Er3Al5O12 [Ia-3d] by optB88-vdW → formation energy from the elements -3.61 eV atom⁻¹
K₄CdN₂ [R-3m, rhombohedral] by DFT-HSE06 (remark: doubtful: it includes the strain energy of another functional's geometry) → formation energy from the elements 0.39 eV atom⁻¹
V₂Mn₃Ge₂ [R3m, rhombohedral] by DFT-r2SCAN → formation energy from the elements -0.19 eV atom⁻¹
Zr₂TiCo₆Sn₃ [Immm, orthorhombic] by r²SCAN+rVV10 → formation energy from the elements -0.43 eV atom⁻¹
Y2Pb [P4/nmm] by rMS-RPBEl → formation energy from the elements -0.56 eV atom⁻¹
GdTaO4 [P2/c] by DFT-HSE06 → formation energy from the elements -3.35 eV atom⁻¹
TiPdP [P-62m, hexagonal] by optB86b-vdW (remark: doubtful: it includes the strain energy of another functional's geometry) → formation energy from the elements -0.93 eV atom⁻¹
C₆H₁₂CoN₈O₈ [P-1, triclinic] by r²SCAN+rVV10 → formation energy from the elements -0.35 eV atom⁻¹
Ta2V2Mo3 [C2/m] by DFT-r2SCAN → formation energy from the elements -0.09 eV atom⁻¹
C₁₃H₂₂N₂O₂ [P-1, triclinic] by r²SCAN+rVV10 → formation energy from the elements -0.26 eV atom⁻¹
MgZn2Se3 [P-3m1] by DFT-PBEsol → formation energy from the elements -0.68 eV atom⁻¹
CuMg₉O₁₀ [C2/m, monoclinic] by DFT-r2SCAN → formation energy from the elements -2.72 eV atom⁻¹